Simulation summary

[r2SCAN meta-GGA] parafransoletite (Ca₃Be₂(HPO₄)₂(PO₄)₂·4H₂O): single-crystal elastic constant C24 = 2.4 GPa, single-crystal elastic constant C25 = 5.9 GPa, single-crystal elastic constant C26 = 3.3 GPa, single-crystal elastic constant C34 = -3.7 GPa, single-crystal elastic constant C35 = -4.6 GPa, single-crystal elastic constant C36 = 5.2 GPa
[r²SCAN+U+rVV10] NpMnNaBr₆ (P-31c, #163): formation energy relative to the convex hull = 49 meV per atom, volumetric mass density = 4.74 g/cm^3, formation energy per atom including spin-orbit coupling = -1.605 eV/atom
[r²SCAN+rVV10] UPt₃Cs₂S₆ (Fmmm, #69): calculated smallest direct band-gap energy Eg,dir = 0.48 eV, calculated band gap with SOC = 0.36 eV
[r2SCAN meta-GGA] GaSrSbO (P6₃mc, #186): electron density-of-states effective mass = 1.3 m_0, 300 K effective density of conduction-band states NC = 3.9e+19 cm⁻³, energy separation between the two lowest conduction bands = 0.00 eV, effective mass of holes = 0.45 m_0, hole density-of-states effective mass = 1.1 m_0, VB effective density of states at 300 K = 2.9e+19 cm⁻³
[r2SCAN meta-GGA] LiRb₂AsO₄ (Cmc2₁, #36): single-crystal elastic constant C11 = 90.0 GPa, single-crystal elastic constant C12 = 21.5 GPa, single-crystal elastic constant C13 = 18.2 GPa, single-crystal elastic constant C22 = 54.3 GPa, single-crystal elastic constant C23 = 28.1 GPa, single-crystal elastic constant C33 = 75.3 GPa
[r2SCAN meta-GGA] Ba8Pt7HfTe8O48 (P312), (0001) surface (remark: may be polar): surface energy = 1.8 J/m²
[rev-vdW-DF2] K2Y2S3 (R-3m): interlayer sliding barrier = 0.21 meV Å⁻², sliding barrier ΔE_slide (larger value if there are two inequivalent gaps) = 0.21 meV Å⁻²
[r2SCAN meta-GGA] In₃CdGeN₅ (C222₁, #20): bulk modulus B0 = 148 GPa